Computed values

According to r2SCAN with HSE06 band edges, an oxygen self-interstitial in silver(I) metaphosphate (AgPO3) [P2_1/c] (remark: further charges may be stable) has a ZPL energy for electron capture by the -1 charge state of 1.44 eV, a relaxation energy E_rel (electron capture, initial charge -1) of 1.14 eV, an average phonon energy for electron capture in charge state -1 of 64 meV and a classical electron capture barrier for charge state -1 of 0.02 eV. According to r2SCAN+rVV10 with HSE06 band edges, an indium vacancy in MgInAlTe4 [I-4] (remark: further charges may be stable) has a ZPL energy for electron capture by the 0 charge state of 1.13 eV, a relaxation energy E_rel (electron capture, initial charge 0) of 0.64 eV, an average phonon energy for electron capture in charge state 0 of 17 meV, a Huang–Rhys factor S (lower bound, electron capture, q = 0) of 38.8, a classical electron capture barrier for charge state 0 of 0.09 eV and a PL peak position for radiative electron capture by the 0 charge state of 0.49 eV. At the r2SCAN+rVV10 with HSE06 band edges level, C vacancy in C8H8Cu2N8 [P21/c] (site 4e at 0.44 0.56 0.8) shows a ZPL energy for hole capture by the -1 charge state of 2.13 eV, a Franck–Condon shift for hole capture at charge -1 of 0.38 eV, an average phonon energy for hole capture in charge state -1 of 120 meV, a crossing-point barrier for nonradiative multiphonon hole capture by the center in charge state -1 of 2.04 eV, a luminescence band maximum for radiative capture of a hole by the defect with charge -1 of 1.75 eV and a FWHM at 300 K of the luminescence from hole capture by a centre of charge -1 of 0.50 eV. At the r2SCAN+rVV10 with HSE06 band edges level, a mercury self-interstitial in mercury(II) hydroxide nitrate (Hg(NO3)(OH)) [P2_1/c] (remark: further charges may be stable) shows a ZPL energy for hole capture by the 0 charge state of 2.00 eV, a Franck–Condon shift for hole capture at charge 0 of 0.97 eV, an average phonon energy for hole capture in charge state 0 of 49 meV, a crossing-point barrier for nonradiative multiphonon hole capture by the center in charge state 0 of 0.27 eV, a luminescence band maximum for radiative capture of a hole by the defect with charge 0 of 1.03 eV and a FWHM at 300 K of the luminescence from hole capture by a centre of charge 0 of 0.60 eV.